Formula  Symmetry  Method  Result
Tl2Si2O7  C2/m  HSE06  total magnetic moment per formula unit 0.00 μB
orthorhombic Y3Rh3Ga8  Immm  r2SCAN  magnetic moment per formula unit 0.00 μB